Formula & Symmetry & System & experiment & Method & Remark & Result \\
\hline
cubic Mn2O3 & Ia-3, No. 206 & - & formation enthalpy = -959 kJ/mol (cubic) & OFR2 & - & E_form -1.84 eV/atom \\
trigonal KMoS2O8 & P-3, No. 147 & - & - & r2SCAN+U & - & mean combined spin moment of each Mo atom and the polarization it induces 3 μB \\
orthorhombic KRbS & Pnma, No. 62 & P dopant on a S site (PS), at the defect's most favorable μ limit & - & r2SCAN+rVV10 with HSE06 band edges & - & defect formation energy ΔHD,q (q = +1, EF = EV) 0.20 eV; defect formation energy ΔHD,q (q = 0, EF = EV) 0.86 eV; defect formation energy ΔHD,q (q = -1, EF = EV) 2.98 eV \\
monoclinic PbThLi2Se4 & P2/m, No. 10 & - & - & DFT (PBEsol) & - & lowest zone-centre optic mode frequency (negative when imaginary) 29.48 1/cm; direction-averaged optical dielectric constant 8.427; long-wavelength index of refraction (isotropic average) 2.903 \\
rhombohedral CoCa & R-3m, No. 166 & - & - & r2SCAN+rVV10 & - & slope of ln(magnetic moment) vs. ln(volume) 0.68; hydrostatic bulk modulus 32.6 GPa \\
CdZn4Te4S & Imm2 & - & - & r2SCAN+rVV10 & - & conduction-band density-of-states effective mass 0.13 m_e; conduction band effective density of states Nc at 300 K 1.1e+18 cm^-3; energy distance from the lowest conduction band to the next 1.21 eV; hole mass 0.39 m_e; hole DOS mass mdh 0.92 m_e; effective density of states in the valence band at 300 K 2.2e+19 cm^-3 \\
amorphous Ge35Sn12S53 & - & - & - & r2SCAN+rVV10 & a learned potential made the glass & material density 3.814 g cm⁻³; Young's modulus 30.174 GPa; CN_avg 2.873; avg. bond length 2.407 Å; formation energy -0.250 eV/atom \\
cubic NiCoMnGe & F-43m, No. 216 & - & - & r2SCAN meta-GGA & - & electron occupation of the 4s subshell per germanium atom 1.5; occupied Ge 4s band center relative to the Fermi level -10.39 eV; electron occupation of the 4p subshell per germanium atom 3.4; occupied Ge 4p band center relative to the Fermi level -4.96 eV \\
orthorhombic Ga2AuY & Cmcm, No. 63 & - & - & r2SCAN meta-GGA & - & unscreened intraband plasma energy 4.12 eV; minimum unscreened plasma energy over polarizations 3.87 eV; energy of the lowest-lying plasmon 13.95 eV; αs (opaque sample) 43 %; visible light transmittance of a 10 nm film 18 %; width of the hyperbolic frequency range 0.00 eV \\
monoclinic Cu2AgTeO6 & C2/c, No. 15 & - & - & r2SCAN+U & - & distance to the convex hull 102 meV atom⁻¹; D_calc 5.61 g cm⁻³; E_form (SOC) -0.737 eV/atom \\
Al0.75Fe0.25F3 & R-3c, No. 167 & random substitutional alloy & - & r2SCAN+U & - & site-averaged size of the atomic-sphere spin moment on iron 4.09 μB \\
hexagonal SnCo & P63/mmc, No. 194 & - & - & r2SCAN meta-GGA & - & average Bader charge of Co -0.31 e; average Bader charge of Sn 0.31 e \\
hexagonal BiF3 & P63/mmc, No. 194 & - & BiF3 (cubic, Fm-3m): refractive index = 1.74 (at 589 nm) & r2SCAN shifted to the HSE06 gap & - & static refractive index n(0) 1.88; clamped-ion dielectric permittivity ε(∞) 3.54; real refractive index (589 nm) 1.91; birefringence Δn at long wavelengths 0.025; birefringence at a wavelength of 589 nm 0.028; constringence 41 \\
rhombohedral TiY8N6 & R-3, No. 148 & - & - & DFT (PBEsol) & - & D_calc 5.47 g cm⁻³; formation energy ΔEcp relative to the most competing phases 96 meV atom⁻¹; electronic density of states at the Fermi level N(EF) 0.39 per eV per atom \\
monoclinic Pt4Ta3HfSi4 & Pm, No. 6 & - & - & HSE06 hybrid DFT & - & mean density of states in a window of roughly ±0.4 eV centred on EF 0.374 states/eV per atom; energy of mixing ΔE_mix (reference states: HfPtSi and TaPtSi, both in space group Pnma) 7.179 meV atom⁻¹ \\
hexagonal CdYbGe & P-62m, No. 189 & CB electrons & - & r2SCAN with spin–orbit coupling & The undoped crystal's own electrons and holes change the coefficient by 10 μV/K or more up to 10²⁰ per cm³ at 300 K, up to 10²¹ at 600 K and up to 10²¹ at 900 K, and the second set's often at heavier doping and lower temperature too. Those values hang on the overlap, and on giving electrons and holes the same relaxation time. r2SCAN can close a real gap & 600 K Seebeck coefficient when doped to 1e+18 carriers per cubic centimeter -128 uV/K; 600 K Seebeck coefficient when doped to 1e+19 carriers per cubic centimeter -128 uV/K; 600 K Seebeck coefficient when doped to 1e+20 carriers per cubic centimeter -127 uV/K; 600 K Seebeck coefficient when doped to 1e+21 carriers per cubic centimeter -108 uV/K \\
rhombohedral VK4Br6 & R-3c, No. 167 & - & - & r2SCAN+U+rVV10 & - & average Bader volume of K 21.5 Å3; average Bader volume of V 12.5 Å3; average Bader volume of Br 39.9 Å3 \\
tetragonal InZn2Rh & I4/mmm, No. 139 & - & - & r2SCAN meta-GGA & - & E_form -0.29 eV/atom \\
cubic ZnPtHfMg & F-43m, No. 216 & -1.5% biaxial strain parallel to (001) & - & HSE12s & - & lowest zone-centre optic mode frequency (negative when imaginary) 94.68 1/cm \\
KHfF5 & Immm & - & - & r2SCAN meta-GGA & - & lowest zone-centre optic mode frequency (negative when imaginary) 30.45 1/cm; direction-averaged optical dielectric constant 1.848; long-wavelength index of refraction (isotropic average) 1.359 \\
tetragonal HfSb2 & P4/nmm, No. 129 & - & - & r2SCAN meta-GGA & - & single-crystal elastic constant C11 141 GPa; single-crystal elastic constant C12 92.5 GPa; single-crystal elastic constant C13 45.5 GPa; single-crystal elastic constant C33 192 GPa; single-crystal elastic constant C44 20.8 GPa; single-crystal elastic constant C66 77.1 GPa \\
Cu2NiTe3 & P21/m & - & - & r2SCAN+rVV10 & - & Re εr at 633 nm wavelength -6.7; imaginary permittivity ε″ at 633 nm 9.0 \\
Ti4SbN2S & P-6m2 & - & - & r2SCAN meta-GGA & - & optical absorption per unit volume of a small spherical particle in water between 400 and 700 nm 20 μm²/μm³; optical absorption per unit volume of a small spherical particle in water between 700 and 1350 nm 4.5 μm²/μm³ \\
monoclinic RbCeC2O6 & C2/c, No. 15 & - & - & r2SCAN+U & - & spontaneous magnetization 0.079 T \\